{"formula": "Sn4SSeTe2", "sg": "Cmmm", "xc": "PET-OMAD-S (machine-learned potential)", "volume of the conventional unit cell [Å³]": 452.3, "number of formula units Z": 2, "volume per atom [Å³]": 28.27}
{"formula": "MoCrN₂", "sg": "Pmm2, no. 25", "xc": "GGA-PBE", "remark": "doubtful", "volume of the conventional unit cell [Å³]": 36.68, "number of formula units Z": 1, "volume per atom [Å³]": 9.171}
{"formula": "SnSi₄C₃Ge₂", "sg": "I4̄m2, no. 119", "xc": "GFN1-xTB (tight binding)", "volume of the conventional unit cell (Z = 2) [Å³]": 311.7}
{"formula": "BiLa₄O₄Br", "sg": "C2/m, no. 12", "xc": "r²SCAN+rVV10", "volume of the conventional unit cell (20 atoms) [Å³]": 444.6, "volume per atom [Å³]": 22.23}
{"formula": "Re₂W₃ScB₄", "sg": "Pmmm, no. 47", "xc": "r²SCAN", "volume of the conventional unit cell (10 atoms) [Å³]": 115.4}
{"formula": "PbCoFeMo", "sg": "F4̄3m, no. 216", "xc": "GGA-PBEsol", "volume of the conventional unit cell [Å³]": 229.5, "number of formula units Z": 4}
{"formula": "Mg₂SiS₄", "sg": "I4̄2m, no. 121", "xc": "OFR2", "volume of the conventional unit cell [Å³]": 318.4, "number of atoms in the cell": 14}
{"formula": "ZnAu₆Mn", "sg": "Cmcm, no. 63", "xc": "r²SCAN", "volume of the conventional unit cell [Å³]": 538.2, "number of formula units Z": 4}
{"formula": "SnPb₃Te₄", "sg": "Cmmm, no. 65", "xc": "r²SCAN", "volume of the conventional unit cell (Z = 2) [Å³]": 548.4}
{"formula": "AuPd₅", "sg": "P4/mmm, no. 123", "xc": "GGA-PBEsol", "volume of the conventional unit cell [Å³]": 89.70, "number of atoms in the cell": 6}
{"formula": "SnVHfS₆", "sg": "Cm, no. 8", "xc": "rVV10", "volume of the conventional unit cell [Å³]": 389.4, "number of atoms in the cell": 18}
{"formula": "Ti3PO2", "sg": "P-3m1", "xc": "HISS", "volume of the conventional unit cell [Å³]": 66.98, "number of atoms in the cell": 6}
{"formula": "Ti₂Y₂GeSi", "sg": "P4mm, no. 99", "xc": "SOGGA11", "volume of the conventional unit cell [Å³]": 131.1, "number of formula units Z": 1, "volume per atom [Å³]": 21.84}
{"formula": "Cd2STe", "sg": "Cm", "xc": "GGA-PBEsol", "volume of the conventional unit cell (16 atoms) [Å³]": 468.4}
{"formula": "Ru3Bi5", "sg": "P-3", "xc": "r²SCAN+rVV10", "volume of the conventional unit cell (80 atoms) [Å³]": 2206}
{"formula": "VOBr3", "sg": "Aem2", "xc": "r²SCAN+D3(BJ)", "volume of the conventional unit cell (Z = 4) [Å³]": 620.8}